Compound, Symmetry, Theory, Result
Mo2AlSi3, P1, DFT (r2SCAN), conventional cell volume (18 atoms) 247.0 Å³; volume per atom 13.72 Å³
TlAg2IO6, R-3, r2SCAN+rVV10, conventional cell volume (hexagonal axes) 384.9 Å³; number of formula units Z 3
RbGaCuAs2, P-4m2, DFT (PBE), conventional cell volume 138.0 Å³; number of atoms in the cell 5
Ti2CdN, Cmcm, r2SCAN+rVV10, conventional cell volume (Z = 4) 223.1 Å³; volume per atom 13.95 Å³